DFT results

PBEsol predicts that Mo3WN4 (space group P-6m2) has a cell volume (8 atoms) of 79.58 Å³. r2SCAN+rVV10 gives Sn₃Ge₂Te₅ (space group R3m) a cell volume (hexagonal axes) of 905.7 Å³ and a number of formula units Z of 3. r²SCAN gives CSiO₄ (space group P3̄m1) a cell volume (12 atoms) of 163.8 Å³. PET-OMAD-S (machine-learned potential) predicts that In₂GaAlAsP₃ (space group Cm) has a cell volume (16 atoms) of 373.4 Å³.